Ba3ScP3 (P21/c) was studied in r²SCAN+rVV10, where its effective hole mass m$_h$ along the reciprocal axis a* equals 1.4 mₑ, its hole effective mass along b equals 3.2 mₑ and its hole effective mass along the c axis equals 6.5 mₑ.

Within r2SCAN meta-GGA, KCuPu2S4 (Cmcm) is found to have a hole effective mass along the c axis of 1.5 mₑ and a m$_h$* along a of 1.8 mₑ.

Within r2SCAN meta-GGA, Ac1 Br1 O1 (P4/nmm, #129) is found to have an in-plane (ab) hole effective mass of 1.4 mₑ and a hole effective mass along the c axis of 1.7 mₑ.

Bi1 Cr1 O6 Te1 (P$\bar{3}$1c, #163) was studied in r²SCAN+U, where its in-plane (ab) hole effective mass equals 5.2 mₑ and its hole effective mass along the c axis equals 3.6 mₑ.

Ga1 Na1 P3 Sr2 (C2/m, #12) was studied in r2SCAN meta-GGA, where its hole effective mass along b equals 0.27 mₑ, its m$_h$* along a equals 0.51 mₑ and its out-of-plane hole effective mass (⊥ ab) equals 48 mₑ.

Within r2SCAN meta-GGA, Ag5 Br2 F3 (C2/m, #12) is found to have a hole effective mass along b of 0.51 mₑ, a hole effective mass along the c axis of 5.1 mₑ and an effective hole mass m$_h$ along the reciprocal axis a* of 8.6 mₑ.

Ag1 O5 Pb1 Pu1 (C2/c, #15) was studied in r2SCAN meta-GGA, where its m$_h$* at 8° from [101] equals 1.5 mₑ, its hole effective mass along b equals 4.2 mₑ and its m$_h$* at 9° from [10$\bar{1}$] equals 13 mₑ.

Within r²SCAN+rVV10, NaInZrBr6 (P-31c) is found to have an in-plane (ab) hole effective mass of 0.64 mₑ and a hole effective mass along the c axis of 0.67 mₑ.

Within r²SCAN+rVV10, ZnIn2TeS3 (P2/m) is found to have a hole effective mass along b of 0.18 mₑ and a m$_h$* along a of 1.4 mₑ.

Within r²SCAN+rVV10, Br2 Cl2 Hg1 Tl2 (C2/m, #12) is found to have a hole effective mass along b of 0.62 mₑ, a hole eff. mass (4° from a) of 0.81 mₑ and an effective mass of holes at 4° to the ab-plane normal of 3.9 mₑ.

CaAl2As2 (R-3m) was studied in r2SCAN meta-GGA, where its in-plane (ab) hole effective mass equals 0.54 mₑ and its hole effective mass along the c axis equals 0.10 mₑ.

Within r2SCAN meta-GGA, Ba3 Ge1 Mg1 N4 (Pnna, #52) is found to have a hole effective mass along the c axis of 0.87 mₑ, a m$_h$* along a of 1.6 mₑ and a hole effective mass along b of 8.6 mₑ.

Within r²SCAN+U, Mg1 O13 P3 V3 (P2$_1$/m, #11) is found to have a hole effective mass along b of 2.0 mₑ and a m$_h$* along [101] of 34 mₑ.

O4 Si1 Sm2 Te1 (Pbcm, #57) was studied in r2SCAN meta-GGA, where its hole effective mass along b equals 0.38 mₑ, its m$_h$* along a equals 9.0 mₑ and its hole effective mass along the c axis equals 10 mₑ.

Within r2SCAN meta-GGA, Cl1 Cu1 Dy1 O6 Te2 (P2$_1$/c, #14) is found to have a hole eff. mass (24° from a) of 28 mₑ, a hole effective mass along b of 39 mₑ and a m$_h$* along [101] of 42 mₑ.

Within r²SCAN+rVV10, CH6MnN10 (P21/c) is found to have an effective hole mass along a direction tilted 5° from the c axis of 2.2 mₑ, a hole eff. mass (5° from bc-plane normal) of 16 mₑ and a hole effective mass along b of 29 mₑ.

Within r²SCAN+rVV10, Cl6 In1 Rb1 Sn1 (P312, #149) is found to have an in-plane (ab) hole effective mass of 9.6 mₑ and a hole effective mass along the c axis of 9.9 mₑ.

Within r2SCAN meta-GGA, Ba1 F22 Ru2 Xe5 (Fmmm, #69) is found to have a hole effective mass along the c axis of 7.1 mₑ and a m$_h$* along a of 9.4 mₑ.

Within r2SCAN meta-GGA, Ca1 Mg1 Si1 (Pnma, #62) is found to have a m$_h$* along a of 0.17 mₑ, a hole effective mass along the c axis of 0.51 mₑ and a hole effective mass along b of 0.96 mₑ.

Ca3 N6 Th1 Zr2 (C2/m, #12) was studied in r2SCAN meta-GGA, where its hole eff. mass (3° from bc-plane normal) equals 0.79 mₑ, its effective hole mass along a direction tilted 3° from the c axis equals 0.96 mₑ and its hole effective mass along b equals 1.5 mₑ.

Au1 Rb1 Se2 Te1 U1 (Cmcm, #63) was studied in r²SCAN+rVV10, where its m$_h$* along a equals 0.72 mₑ, its hole effective mass along the c axis equals 2.3 mₑ and its hole effective mass along b equals 40 mₑ.

Within r2SCAN meta-GGA, Br1 Li1 O2 Po1 (P2$_1$/m, #11) is found to have a hole effective mass along b of 2.2 mₑ, a m$_h$* at 3° from [10$\bar{1}$] of 2.5 mₑ and a m$_h$* at 10° from [101] of 2.8 mₑ.

C$_{15}$H$_{13}$FN$_2$O (C2, #5) was studied in r²SCAN+rVV10, where its hole effective mass along b equals 1.4 mₑ.

Within r²SCAN+rVV10, Ca1 Cs2 Te4 Th1 (P2/m, #10) is found to have a hole effective mass along b of 0.67 mₑ, a hole eff. mass (8° from bc-plane normal) of 1.0 mₑ and an effective hole mass along a direction tilted 8° from the c axis of 2.6 mₑ.